Calculated properties

Crystal, Symmetry, Method, Remark, net moment m per formula unit [μB]
orthorhombic FeIr2Co intermetallic, Pmmn, WC, another spin order may be lower, 2.21
orthorhombic lead ruthenium selenide (PbRuSe4), Cmmm, r2SCAN meta-GGA, -, 0.00
tetragonal HfTiIn2 intermetallic, P4/mmm, r2SCAN meta-GGA, -, 0.00
monoclinic rubidium calcium tin oxide (Rb2CaSnO4), P2/m, r2SCAN meta-GGA, -, 0.00
triclinic BeHB2O4(OH), P1, r²SCAN0, -, 0.00
tetragonal mercury indium selenide (HgIn2Se4), I-4, r²SCAN+rVV10, -, 0.00
β-GaO(OH), Pmn21, optB86b-vdW, -, 0.00
CdHfN2, P3m1, r2SCAN meta-GGA, -, 0.00
monoclinic Co2Pd3Ni4 intermetallic, C2/m, optPBE-vdW, -, 7.21
IrNi4, Immm, DFT (PBEsol), another spin order may be lower, 1.66
triclinic cesium lithium osmium bromide (CsLi2OsBr8), P-1, r²SCAN+rVV10, -, 0.00
orthorhombic lithium lead bromide (LiPbBr3), Cmcm, r²SCAN+rVV10, -, 0.00
tetragonal Ta6WFe intermetallic, I4/mmm, r2SCAN meta-GGA, -, 0.00
orthorhombic NaTiOF3, Cmc2_1, r²SCANh, -, 0.00
monoclinic lanthanum ruthenium aluminum oxide (La2RuAlO6), C2/m, optB88-vdW, another spin order may be lower, 1.01
tetragonal Y4Mg3 intermetallic, I4/mmm, r2SCAN meta-GGA, -, 2.6
tetragonal YFe4Pt2 intermetallic, P4_2/mnm, r2SCAN meta-GGA, -, 12.19
KCuO, Cmcm, HSE06 hybrid DFT, -, 0.00
monoclinic Rh4P3Te5, Pm, r2SCAN meta-GGA, -, 0.00
tetragonal SrSF, I4/mmm, r2SCAN meta-GGA, -, 0.00
orthorhombic potassium titanium niobium oxide (KTiNbO5), Pnma, HSE06+D3, -, 0.00
tetragonal magnesium mercury cadmium selenide (Mg2HgCdSe4), I-42m, HSE06 hybrid DFT, -, 0.00
tetragonal FeRhSn4 intermetallic, I422, r2SCAN meta-GGA, -, 0.00
trigonal potassium nickel carbide (K2NiC2), P-3m1, r²SCAN+rVV10, -, 0.00